We ran HSE on K2(H6TeO6)(NO3)2·2H2O [P21/c] and found that its computed smallest valence-to-conduction band separation at the same k-point is 5.32 eV, its computed electronic band gap E_g with SOC included is 5.31 eV and its computed minimum direct band gap with spin-orbit coupling is 5.32 eV.
We ran r2SCAN+rVV10 on Fr3RhCl6 [C2/m] and found that its computed smallest valence-to-conduction band separation at the same k-point is 2.22 eV, its computed electronic band gap E_g with SOC included is 2.15 eV and its computed minimum direct band gap with spin-orbit coupling is 2.15 eV.
We ran HSE on B2 Ge1 O6 Sr1 [R3̄, #148] and found that its computed smallest valence-to-conduction band separation at the same k-point is 6.84 eV and its computed electronic band gap E_g with SOC included is 6.50 eV.
When Ca1 Mn3 O5 [P2₁/m, #11] is calculated with HSE, the computed smallest valence-to-conduction band separation at the same k-point is 0.63 eV.
We ran r2SCAN+rVV10 on Ac2 Np1 Rb2 S6 [C2/m, #12] and found that its computed smallest valence-to-conduction band separation at the same k-point is 1.47 eV and its computed electronic band gap E_g with SOC included is 1.30 eV.
We ran HSE on B2 F8 Sn1 [C2/m, #12] and found that its computed smallest valence-to-conduction band separation at the same k-point is 6.69 eV, its computed electronic band gap E_g with SOC included is 6.26 eV and its computed minimum direct band gap with spin-orbit coupling is 6.62 eV.
We ran r2SCAN+rVV10 on Cl6 Hg1 Pd1 Tl2 [C2/m, #12] and found that its computed smallest valence-to-conduction band separation at the same k-point is 1.60 eV and its computed electronic band gap E_g with SOC included is 1.40 eV.
We ran HSE on Dy1 O1 Si1 [R3̄m, #166] (remark: 4f levels left out) and found that its computed smallest valence-to-conduction band separation at the same k-point is 1.58 eV and its computed electronic band gap E_g with SOC included is 1.16 eV.
We ran r²SCAN on Cs2 O8 Pd1 S2 [P1̄, #2] and found that its computed smallest valence-to-conduction band separation at the same k-point is 2.21 eV.
We ran HSE on Ba3 Bi2 O6 [P1̄, #2] and found that its computed smallest valence-to-conduction band separation at the same k-point is 4.08 eV, its computed electronic band gap E_g with SOC included is 3.99 eV and its computed minimum direct band gap with spin-orbit coupling is 4.01 eV.
When CsPbCrCl6 [P312] is calculated with HSE, the computed smallest valence-to-conduction band separation at the same k-point is 3.48 eV and the computed electronic band gap E_g with SOC included is 3.42 eV.
We ran r2SCAN+rVV10 on Te8 Tl3 U1 Y3 [R3̄m, #166] and found that its computed smallest valence-to-conduction band separation at the same k-point is 0.66 eV and its computed electronic band gap E_g with SOC included is 0.00 eV.
When AgClF2 [P-1] is calculated with HSE, the computed smallest valence-to-conduction band separation at the same k-point is 2.04 eV.
We ran HSE on Cs4 Np3 O17 Si4 [C2/m, #12] and found that its computed smallest valence-to-conduction band separation at the same k-point is 0.91 eV.
When Ba1 Hg1 Sb2 Sr1 [Cmc2₁, #36] is calculated with r2SCAN+rVV10, the computed smallest valence-to-conduction band separation at the same k-point is 0.36 eV and the computed electronic band gap E_g with SOC included is 0.23 eV.
We ran HSE on Ca5In2Sb6 [Pbam] and found that its computed smallest valence-to-conduction band separation at the same k-point is 0.64 eV. Measurements on Ca5In2Sb6 (Pbam) find an optical gap of 0.64 eV (Ca5Ga2As6 type, optical absorption).